Calculated properties

Within r2SCAN+rVV10, CsMg2Hg2As3 (P-4m2) is found to have an energy above hull of 58 meV/atom, a cohesive energy of 2.35 eV/atom, a density of 6.27 g/cm³ and a formation energy with spin-orbit coupling of -0.482 eV/atom.

full-Heusler Na2TlSb was studied in r2SCAN+rVV10, where its energy above hull equals 10 meV/atom, its cohesive energy equals 2.26 eV/atom, its density equals 5.89 g/cm³ and its formation energy with spin-orbit coupling equals -0.396 eV/atom.

Within r2SCAN+U, the francium cobalt oxide FrCo3O6 (C2/m) is found to have an energy above hull of 0.0 meV/atom, a density of 5.56 g/cm³ and a formation energy with spin-orbit coupling of -1.219 eV/atom.

Within r2SCAN+rVV10, C14H14CdCl2N2O4 (P-1) is found to have an energy above hull of 154 meV/atom, a cohesive energy of 4.89 eV/atom and a density of 2.00 g/cm³.

RbPuGeS3 (P21/m) was studied in r2SCAN+rVV10, where its energy above hull equals 84 meV/atom, its cohesive energy equals 4.35 eV/atom, its density equals 4.81 g/cm³ and its formation energy with spin-orbit coupling equals -1.358 eV/atom.

Within r²SCAN, the potassium rhenium fluoride K2ReF6 (P42/mnm) is found to have an energy above hull of 31 meV/atom, a cohesive energy of 4.36 eV/atom, a density of 3.71 g/cm³ and a formation energy with spin-orbit coupling of -2.736 eV/atom.

Within r²SCAN, AlN (F-43m) is found to have an energy above hull of 24 meV/atom, a cohesive energy of 5.80 eV/atom and a density of 3.26 g/cm³. In the lab, AlN (P63mc) shows a cohesive energy of 5.76 eV per atom (heats of formation). In the lab, AlN (cph, P63mc) shows a density of 3.27 g/cm³ (from lattice parameter).

Within r2SCAN+rVV10, the thallium uranium hafnium selenide Tl2U2HfSe6 (C2/m) is found to have an energy above hull of 44 meV/atom, a cohesive energy of 4.87 eV/atom, a density of 7.65 g/cm³ and a formation energy with spin-orbit coupling of -1.221 eV/atom.

Within r²SCAN, the copper tantalum oxide CuTaO3 (R-3) is found to have an energy above hull of 146 meV/atom, a cohesive energy of 6.25 eV/atom, a density of 8.40 g/cm³ and a formation energy with spin-orbit coupling of -2.168 eV/atom.

C15H10BrHgI2N3O (P21/m) was studied in r2SCAN+rVV10, where its energy above hull equals 261 meV/atom, its cohesive energy equals 4.95 eV/atom, its density equals 3.05 g/cm³ and its formation energy with spin-orbit coupling equals -0.061 eV/atom.

Within r2SCAN+rVV10, C12H22N4 (P-1) is found to have an energy above hull of 122 meV/atom, a cohesive energy of 4.41 eV/atom and a density of 1.29 g/cm³.

the zinc indium aluminum telluride ZnInAlTe4 (I-4) was studied in r2SCAN+rVV10, where its energy above hull equals 1 meV/atom, its cohesive energy equals 3.10 eV/atom, its density equals 5.35 g/cm³ and its formation energy with spin-orbit coupling equals -0.504 eV/atom.

BiCuF5 (C2/c) was studied in r²SCAN, where its energy above hull equals 55 meV/atom, its cohesive energy equals 3.73 eV/atom, its density equals 5.64 g/cm³ and its formation energy with spin-orbit coupling equals -2.137 eV/atom.

Within r²SCAN, the bismuth rhodium telluride BiRhTe (P213) is found to have an energy above hull of 0.0 meV/atom, a cohesive energy of 3.75 eV/atom, a density of 10.31 g/cm³ and a formation energy with spin-orbit coupling of -0.379 eV/atom. As measured, BiRhTe (pyrite type) has a density of 10.61 g/cm³ (298 K, X-ray density).

In2Se3 (Cc) was studied in r2SCAN+rVV10, where its energy above hull equals 9 meV/atom, its cohesive energy equals 3.34 eV/atom and its density equals 5.33 g/cm³. Experiment gives In2Se3 (phase not stated) a cohesive energy of 3.05 eV per atom (heats of formation) and a density of 5.7 g/cm³.

Within r2SCAN+rVV10, C19H16ClRh (C2) is found to have an energy above hull of 174 meV/atom, a cohesive energy of 5.16 eV/atom and a density of 1.72 g/cm³.

the magnesium mercury iodide MgHgI3 (C2/m) was studied in r2SCAN+rVV10, where its energy above hull equals 66 meV/atom, its cohesive energy equals 2.17 eV/atom, its density equals 5.36 g/cm³ and its formation energy with spin-orbit coupling equals -0.772 eV/atom.

the potassium lanthanum praseodymium selenide K4La3PrSe8 (R-3m) was studied in r2SCAN+rVV10, where its energy above hull equals 0.0 meV/atom and its density equals 4.42 g/cm³.

Within r²SCAN, Rb2AgInF6 (Fm-3m) is found to have an energy above hull of 0.0 meV/atom, a cohesive energy of 3.82 eV/atom and a density of 4.75 g/cm³.

C15H23NO5 (P1) was studied in r2SCAN+rVV10, where its energy above hull equals 168 meV/atom, its cohesive energy equals 4.59 eV/atom and its density equals 1.37 g/cm³.

Within r2SCAN+rVV10, the cesium tin bromide Cs2Sn3Br8 (C2/m) is found to have an energy above hull of 69 meV/atom, a cohesive energy of 3.01 eV/atom, a density of 4.08 g/cm³ and a formation energy with spin-orbit coupling of -1.171 eV/atom.

Within r²SCAN, the potassium beryllium oxide K6Be8O11 (P-1) is found to have an energy above hull of 1 meV/atom, a cohesive energy of 5.09 eV/atom and a density of 2.55 g/cm³.

the thallium thorium tin sulfide Tl2ThSnS4 (P2/m) was studied in r2SCAN+rVV10, where its energy above hull equals 49 meV/atom, its cohesive energy equals 4.48 eV/atom, its density equals 6.67 g/cm³ and its formation energy with spin-orbit coupling equals -1.084 eV/atom.

Rb2CdBr4 (P21/m) was studied in r2SCAN+rVV10, where its energy above hull equals 37 meV/atom, its cohesive energy equals 2.85 eV/atom and its density equals 3.91 g/cm³.

Na4CdP2 (R-3m) was studied in r2SCAN+rVV10, where its energy above hull equals 19 meV/atom, its cohesive energy equals 2.29 eV/atom and its density equals 2.44 g/cm³.

RbAtBr4 (C2/c) was studied in r2SCAN+rVV10, where its energy above hull equals 0.0 meV/atom, its density equals 4.69 g/cm³ and its formation energy with spin-orbit coupling equals -0.852 eV/atom.

Within r2SCAN+U, NaVH3BP2O10 (C2/c) is found to have an energy above hull of 0.0 meV/atom and a density of 2.92 g/cm³.

Within r2SCAN+rVV10, Ba3AsP (Cmmm) is found to have an energy above hull of 113 meV/atom, a cohesive energy of 3.85 eV/atom and a density of 4.49 g/cm³.

Within r2SCAN+rVV10, K2GeTe3 (P-1) is found to have an energy above hull of 22 meV/atom, a cohesive energy of 2.97 eV/atom, a density of 3.96 g/cm³ and a formation energy with spin-orbit coupling of -0.734 eV/atom.

Within r²SCAN, Ho2O2S (P-3m1) (remark: 4f levels left out) is found to have an energy above hull of 0.0 meV/atom and a density of 8.15 g/cm³. Experiment gives it a density of 8.02 g/cm³ (X-ray).

Within r2SCAN+rVV10, Li2CeBr6 (P-31c) is found to have an energy above hull of 0.0 meV/atom, a cohesive energy of 3.58 eV/atom and a density of 4.14 g/cm³.

C8H12Br4Se (P-1) was studied in r2SCAN+rVV10, where its energy above hull equals 71 meV/atom, its cohesive energy equals 4.05 eV/atom and its density equals 2.77 g/cm³.